Computed values

Formula & Space group & System & Functional & Result \\
\hline
Bi$_2$Ca$_2$Ba$_2$S & I4/mmm & - & r2SCAN+rVV10 & elastic tensor component C$_{11}$ 87.7 GPa; elastic tensor component C$_{12}$ 14.6 GPa; elastic tensor component C$_{13}$ 11.3 GPa; elastic tensor component C$_{33}$ 79.7 GPa; elastic tensor component C$_{44}$ 16.3 GPa; elastic tensor component C$_{66}$ 26.5 GPa \\
HgAgBrF$_2$ & P2$_1$/m & - & r2SCAN+rVV10 & EFG tensor eigenvalue V$_{zz}$ for Ag 4.97 ×10²¹ V/m²; η of the EFG at Ag 0.62; EFG tensor eigenvalue V$_{zz}$ for Br 32.0 ×10²¹ V/m²; η of the EFG at Br 0.48; magnitude of the Br quadrupole coupling constant 239 MHz; highest ν$_{NQR}$(Br) 124 MHz \\
WP2O7 & P21 & - & r2SCAN+U & band gap pressure coefficient 0.4 meV/GPa; computed volumetric deformation potential of the energy gap -0.02 eV; computed a$_V$ (lowest direct gap) -0.98 eV; d(log moment)/d(log volume) 0.05; bulk modulus (K) 57.7 GPa \\
RbNa2LiF4 & Cmcm & - & r²SCAN & magnitude of the Na quadrupole coupling constant 0.804 MHz; highest ν$_{NQR}$(Na) 0.403 MHz; EFG tensor eigenvalue V$_{zz}$ for Li 0.118 ×10²¹ V/m²; η of the EFG at Li 0.31; magnitude of the Li quadrupole coupling constant 0.115 MHz; highest ν$_{NQR}$(Li) 0.058 MHz \\
CuW$_7$ & C2/m & - & HSE06 & computed band-gap energy 0.00 eV \\
alpha-quartz germanium dioxide & P3$_1$21 & F$_{\mathrm{O}}$–F$_{\mathrm{O}}$ center & r²SCAN & minimum computed energy of the pair at 3.93 Å relative to the pair at its shortest separation (total charge +2) 0.16 eV \\
Zr3N4 & Pnma & - & r²SCAN & magnetic moment per atom 0.00 μ_B/atom \\
Sn$_2$InCuBa & Imm2 & - & PET-MAD-S 1.6 (machine-learned potential) & volume 26.5 Å3/atom \\
Ir$_2$Lu$_2$O$_7$ pyrochlore & - & - & r²SCAN & average spin moment m$_s$ per Ir site including the moments it induces 0.99 Bohr magnetons \\
Ti$_5$LaSr$_4$O$_{15}$ & C2/m & - & r2SCAN+U & modulus of elasticity in shear 114 GPa; Young's modulus (Y) 286 GPa; Poisson's ratio 0.25; density 5.35 g/cc; bulk modulus (K) 190 GPa; Ranganathan–Ostoja-Starzewski anisotropy index 0.00 \\
Zn$_3$Pd & I4/mmm & - & HSE06 & computed band-gap energy 0.00 eV \\
GaZn$_2$AgO$_4$ & I$\bar{4}$2m & - & r²SCAN & largest linear electro-optic coefficient 12.3 pm/V; (n³r)_max 135 pm/V; maximum electro-optic figure of merit n³r/ε (ε along the field) 13.6 pm/V \\
Cu$_3$SbS$_4$ & P$\bar{4}$3m & - & r²SCAN & L* value 58; colour parameter a* 5; b* -1; chroma C* 5 \\
Ba2SrPbPt2O6 & Cm & -1.6% biaxial strain in the (010) plane & GGA-PBEsol & computed band-gap energy 0.22 eV \\
Hf2CuIn & I4/mmm & - & r²SCAN & electron occupation of the 5p subshell per indium atom 2.6; In 5p-band center vs. E$_F$ (occupied states) -2.99 eV \\
protactinium diphosphide (PaP$_2$) & P4/nmm & (101) face, terminated by P over P and Pa & r²SCAN & vertical relaxation of surface phosphorus (negative towards the centre of the slab) -0.10 Å \\
BeTe(110) [F$\bar{4}$3m] deposited on Ga$_2$AsP(100) [P$\bar{4}$m2] [zincblende (110)] & - & - & r2SCAN+rVV10 & work of interfacial separation 1.60 J m⁻²; shortest distance across the interface 2.14 Å; interface dipole potential -0.144 eV \\
Al$_4$Y$_2$Sr$_6$O$_{15}$ & C2 & - & HSE06 & computed band-gap energy 5.72 eV \\
cubic zinc sulfide & - & Ag$_{\mathrm{Zn}}$–Al$_{\mathrm{Zn}}$ center & r²SCAN & (+/0) charge transition level above the VBM 0.07 eV \\
Mg$_6$CaSr & Amm2 & - & r²SCAN & imaginary part of the dielectric constant due to interband transitions at 0.5 eV 124; imaginary part of the dielectric constant due to interband transitions at 0.75 eV 56; imaginary part of the dielectric constant due to interband transitions at 1 eV 30; imaginary part of the dielectric constant due to interband transitions at 1.25 eV 23; imaginary part of the dielectric constant due to interband transitions at 1.5 eV 15; imaginary part of the dielectric constant due to interband transitions at 2 eV 7.2 \\
AuPt$_5$ & P4/mmm & at 10 GPa & PET-OMAD-S (machine-learned potential) & minimum optical phonon frequency ω$_{min}$ at the Γ point (imaginary modes negative) 49.45 cm-1 \\
AuLaSb$_2$ & P4/nmm & - & r²SCAN & density 9.08 g/cc; E$_{hull}$ (compound itself excluded from the hull) 40 meV/atom; cohesion energy 3.96 eV per atom; electronic DOS g(E$_F$) 0.24 per eV per atom \\
CrCuSbO$_6$ & P4$_2$nm & at 600 K & r2SCAN+U & lattice thermal conductivity (κ$_l$) along [100] 6.3 W/m-K; κ$_L$,b 6.3 W/m-K; c-axis lattice thermal conductivity 7.1 W/m-K \\
YZrMn17 & P1 & - & r²SCAN & d$_{NN}$(Mn–Mn) 2.49 Å; d$_{NN}$(Zr–Mn) 3.01 Å; d$_{NN}$(Y–Mn) 3.09 Å \\